First-principles data

According to r2SCAN, tetragonal Ca₄P₂O [#139] has a convex hull distance ΔE_hull of 0.0 meV per atom, a cohesion energy of 4.47 eV per atom and a ρ of 2.61 g/cm^3.
According to r2SCAN+rVV10, rhombohedral HfLa₃K₃Te₈ [#166] has a convex hull distance ΔE_hull of 45 meV per atom, a cohesion energy of 4.36 eV per atom, a ρ of 4.87 g/cm^3 and a DFT+SOC formation energy of -1.541 eV per atom.
According to r2SCAN, rhombohedral cesium zinc borate fluoride [#155] has a convex hull distance ΔE_hull of 14 meV per atom, a cohesion energy of 4.61 eV per atom and a ρ of 3.79 g/cm^3.
According to r2SCAN, Ba3AgTa2O9 [C2/m] has a convex hull distance ΔE_hull of 22 meV per atom, a cohesion energy of 6.23 eV per atom, a ρ of 7.84 g/cm^3 and a DFT+SOC formation energy of -2.862 eV per atom.
At the r2SCAN level, orthorhombic K₂Ca₂S₃O₁₂ [#19] shows a convex hull distance ΔE_hull of 6 meV per atom, a cohesion energy of 4.83 eV per atom and a ρ of 2.71 g/cm^3. Measurements on it find a density of 2683 kg/m³, or 2.683 g/cm³ (calcium langbeinite, orthorhombic, X-ray).
At the r2SCAN+rVV10 level, orthorhombic BPSe₄ [#16] shows a convex hull distance ΔE_hull of 57 meV per atom, a cohesion energy of 3.55 eV per atom and a ρ of 4.10 g/cm^3.
At the r2SCAN level, triclinic Ir₄Sr₇O₁₉ [#2] shows a convex hull distance ΔE_hull of 0.0 meV per atom, a cohesion energy of 5.16 eV per atom, a ρ of 7.13 g/cm^3 and a DFT+SOC formation energy of -1.999 eV per atom.
At the r2SCAN+rVV10 level, Sr2InAlTe5 [Cmc21] shows a convex hull distance ΔE_hull of 42 meV per atom, a cohesion energy of 3.68 eV per atom, a ρ of 5.37 g/cm^3 and a DFT+SOC formation energy of -1.142 eV per atom.
At the r2SCAN+U level, Sr2Cu(PO4)2 [C2/m] shows a convex hull distance ΔE_hull of 0.0 meV per atom and a ρ of 3.85 g/cm^3.
At the r2SCAN+U level, BaMo(BO3)2 [P-1] shows a convex hull distance ΔE_hull of 29 meV per atom and a ρ of 4.58 g/cm^3.
At the r2SCAN+rVV10 level, triclinic C₂₆H₄₀P₂ [#2] shows a convex hull distance ΔE_hull of 87 meV per atom, a cohesion energy of 4.53 eV per atom and a ρ of 1.18 g/cm^3.
According to r2SCAN+rVV10, triclinic C₁₀H₃₂CuN₂O₁₄P₄ [#2] has a convex hull distance ΔE_hull of 82 meV per atom, a cohesion energy of 4.30 eV per atom and a ρ of 1.85 g/cm^3.
According to r2SCAN, cubic Mg₄P₆N₁₂S [#217] has a convex hull distance ΔE_hull of 0.0 meV per atom, a cohesion energy of 4.83 eV per atom and a ρ of 2.82 g/cm^3.
At the r2SCAN level, orthorhombic CuLi₃F₆ [#33] shows a convex hull distance ΔE_hull of 0.0 meV per atom, a cohesion energy of 3.99 eV per atom and a ρ of 3.39 g/cm^3.
At the r2SCAN level, YTiBO5 [C2/c] shows a convex hull distance ΔE_hull of 79 meV per atom, a cohesion energy of 6.93 eV per atom and a ρ of 4.61 g/cm^3.
At the r2SCAN level, monoclinic RaBOF₃ [#14] shows a convex hull distance ΔE_hull of 0.0 meV per atom, a cohesion energy of 5.71 eV per atom, a ρ of 6.22 g/cm^3 and a DFT+SOC formation energy of -3.521 eV per atom.
According to r2SCAN, LiURuO6 [P-31c] has a convex hull distance ΔE_hull of 29 meV per atom, a cohesion energy of 5.61 eV per atom, a ρ of 7.17 g/cm^3 and a DFT+SOC formation energy of -2.266 eV per atom.
According to r2SCAN+rVV10, orthorhombic YbCsI₃ [#62] has a convex hull distance ΔE_hull of 18 meV per atom, a cohesion energy of 3.25 eV per atom, a ρ of 5.17 g/cm^3 and a DFT+SOC formation energy of -1.734 eV per atom.
According to r2SCAN, KCuZnS2 [Cmme] has a convex hull distance ΔE_hull of 29 meV per atom, a cohesion energy of 3.32 eV per atom and a ρ of 3.49 g/cm^3. In experiments on KCuZnS2 (tetragonal, I4/mmm), the density is 3.78 g/cm³ (calculated from X-ray cell).
At the r2SCAN+rVV10 level, monoclinic palladium sulfite [#11] shows a convex hull distance ΔE_hull of 132 meV per atom, a cohesion energy of 4.12 eV per atom and a ρ of 4.48 g/cm^3.
At the r2SCAN+rVV10 level, orthorhombic ZnErRbS₃ [#63] (remark: 4f levels left out) shows a convex hull distance ΔE_hull of 2 meV per atom and a ρ of 4.63 g/cm^3.
According to r2SCAN+rVV10, Rb2Po [Fm-3m] has a convex hull distance ΔE_hull of 9 meV per atom, a cohesion energy of 2.43 eV per atom, a ρ of 3.90 g/cm^3 and a DFT+SOC formation energy of -0.994 eV per atom.
According to r2SCAN+U+rVV10, NiMn5Br12 [C2/m] has a convex hull distance ΔE_hull of 5 meV per atom and a ρ of 4.52 g/cm^3.
According to r2SCAN, tetragonal BaMnCm₂S₅ [#140] has a convex hull distance ΔE_hull of 26 meV per atom, a cohesion energy of 5.13 eV per atom, a ρ of 6.72 g/cm^3, a M_tot of 0.00 μB per formula unit and a DFT+SOC formation energy of -2.045 eV per atom.
According to r2SCAN+U+rVV10, monoclinic MoCs₂Cl₄F₂ [#12] has a convex hull distance ΔE_hull of 14 meV per atom and a ρ of 3.57 g/cm^3.
At the r2SCAN level, monoclinic vanadium dioxyfluoride [#9] shows a convex hull distance ΔE_hull of 33 meV per atom, a cohesion energy of 5.42 eV per atom and a ρ of 3.47 g/cm^3.
According to r2SCAN+rVV10, triclinic C₁₄H₄N₄F₆ [#2] has a convex hull distance ΔE_hull of 226 meV per atom, a cohesion energy of 5.52 eV per atom and a ρ of 1.93 g/cm^3.
At the r2SCAN+U+rVV10 level, Cs5CrCl8 [Cmmm] shows a convex hull distance ΔE_hull of 89 meV per atom and a ρ of 2.75 g/cm^3.
According to r2SCAN+rVV10, C14H10Cl2Cu2N4 [P21/c] has a convex hull distance ΔE_hull of 289 meV per atom, a cohesion energy of 5.05 eV per atom and a ρ of 2.10 g/cm^3.
According to r2SCAN, orthorhombic Sr₃H₅F [#63] has a convex hull distance ΔE_hull of 83 meV per atom, a cohesion energy of 3.17 eV per atom and a ρ of 3.37 g/cm^3.
At the r2SCAN+U level, Cu2Fe5(PO4)6 [P-1] shows a convex hull distance ΔE_hull of 0.0 meV per atom and a ρ of 3.96 g/cm^3.
According to r2SCAN+rVV10, tetragonal CuCaCs₂Cl₆ [#139] has a convex hull distance ΔE_hull of 37 meV per atom, a cohesion energy of 3.63 eV per atom and a ρ of 3.55 g/cm^3.